Calculations on Ti5B2P (I4/mcm) with r2SCAN yield an orbital-resolved DOS at EF for Ti 3d (eV⁻¹ per Ti atom) of 0.94, an orbital-resolved DOS at EF for B 2p (eV⁻¹ per B atom) of 0.11 and an orbital-resolved DOS at EF for P 3p (eV⁻¹ per P atom) of 0.050.
Calculations on Sc3Fe2RhGe3 (Amm2, #38) with r2SCAN yield an orbital-resolved DOS at EF for Sc 3d (eV⁻¹ per Sc atom) of 0.37, an orbital-resolved DOS at EF for Fe 3d (eV⁻¹ per Fe atom) of 0.72, an orbital-resolved DOS at EF for Rh 4d (eV⁻¹ per Rh atom) of 0.41, an orbital-resolved DOS at EF for Ge 4s (eV⁻¹ per Ge atom) of 0.011 and an orbital-resolved DOS at EF for Ge 4p (eV⁻¹ per Ge atom) of 0.18.
Calculations on Yb2Zn3Ge3 (C2/m, #12) with r2SCAN yield an orbital-resolved DOS at EF for Yb 5d (eV⁻¹ per Yb atom) of 0.24, an orbital-resolved DOS at EF for Yb 4f (eV⁻¹ per Yb atom) of 1.46, an orbital-resolved DOS at EF for Zn 3d (eV⁻¹ per Zn atom) of 0.009, an orbital-resolved DOS at EF for Ge 4s (eV⁻¹ per Ge atom) of 0.012 and an orbital-resolved DOS at EF for Ge 4p (eV⁻¹ per Ge atom) of 0.26.
With r2SCAN, we obtain for Ce2RhIn8 (P4/mmm, #123) an orbital-resolved DOS at EF for Ce 5d (eV⁻¹ per Ce atom) of 0.47, an orbital-resolved DOS at EF for Ce 4f (eV⁻¹ per Ce atom) of 0.91, an orbital-resolved DOS at EF for Rh 4d (eV⁻¹ per Rh atom) of 0.35, an orbital-resolved DOS at EF for In 5s (eV⁻¹ per In atom) of 0.059 and an orbital-resolved DOS at EF for In 5p (eV⁻¹ per In atom) of 0.24.
With r2SCAN, we obtain for HfRh4Zn2Al (P4/mmm, #123) an orbital-resolved DOS at EF for Hf 5d (eV⁻¹ per Hf atom) of 0.20, an orbital-resolved DOS at EF for Rh 4d (eV⁻¹ per Rh atom) of 0.27, an orbital-resolved DOS at EF for Zn 3d (eV⁻¹ per Zn atom) of 0.006 and an orbital-resolved DOS at EF for Al 3p (eV⁻¹ per Al atom) of 0.13.
Calculations on Sc3Rh2Ir (P-3m1, #164) with r2SCAN yield an orbital-resolved DOS at EF for Sc 3d (eV⁻¹ per Sc atom) of 0.17, an orbital-resolved DOS at EF for Rh 4d (eV⁻¹ per Rh atom) of 0.33 and an orbital-resolved DOS at EF for Ir 5d (eV⁻¹ per Ir atom) of 0.17.
Calculations on La2Ni3PdSn4 (P-4m2, #115) with r2SCAN yield an orbital-resolved DOS at EF for La 5d (eV⁻¹ per La atom) of 0.77, an orbital-resolved DOS at EF for La 4f (eV⁻¹ per La atom) of 0.091, an orbital-resolved DOS at EF for Ni 3d (eV⁻¹ per Ni atom) of 0.61, an orbital-resolved DOS at EF for Pd 4d (eV⁻¹ per Pd atom) of 0.29, an orbital-resolved DOS at EF for Sn 5s (eV⁻¹ per Sn atom) of 0.041 and an orbital-resolved DOS at EF for Sn 5p (eV⁻¹ per Sn atom) of 0.40.
Calculations on CuCr2S4 (Pnma, #62) with r2SCAN yield an orbital-resolved DOS at EF for Cu 3d (eV⁻¹ per Cu atom) of 0.77, an orbital-resolved DOS at EF for Cr 3d (eV⁻¹ per Cr atom) of 0.35 and an orbital-resolved DOS at EF for S 3p (eV⁻¹ per S atom) of 0.51.
With r2SCAN, we obtain for BaMg2Zn (R3m, #160) an orbital-resolved DOS at EF for Ba 5d (eV⁻¹ per Ba atom) of 1.18 and an orbital-resolved DOS at EF for Zn 3d (eV⁻¹ per Zn atom) of 0.004.
Calculations on Sr3Y3ScTe8 (R-3m, #166) with r2SCAN+rVV10 yield an orbital-resolved DOS at EF for Sr 4d (eV⁻¹ per Sr atom) of 0.30, an orbital-resolved DOS at EF for Y 4d (eV⁻¹ per Y atom) of 0.87, an orbital-resolved DOS at EF for Sc 3d (eV⁻¹ per Sc atom) of 1.02, an orbital-resolved DOS at EF for Te 5s (eV⁻¹ per Te atom) of 0.003 and an orbital-resolved DOS at EF for Te 5p (eV⁻¹ per Te atom) of 0.050.
With r2SCAN, we obtain for WCo2B4 (Immm, #71) an orbital-resolved DOS at EF for W 5d (eV⁻¹ per W atom) of 0.30, an orbital-resolved DOS at EF for Co 3d (eV⁻¹ per Co atom) of 0.49 and an orbital-resolved DOS at EF for B 2p (eV⁻¹ per B atom) of 0.062.
With r2SCAN, we obtain for HfTi3C2As2 (P3m1) an orbital-resolved DOS at EF for Hf 5d (eV⁻¹ per Hf atom) of 0.68, an orbital-resolved DOS at EF for Ti 3d (eV⁻¹ per Ti atom) of 1.09, an orbital-resolved DOS at EF for C 2p (eV⁻¹ per C atom) of 0.14, an orbital-resolved DOS at EF for As 4s (eV⁻¹ per As atom) of 0.012 and an orbital-resolved DOS at EF for As 4p (eV⁻¹ per As atom) of 0.50.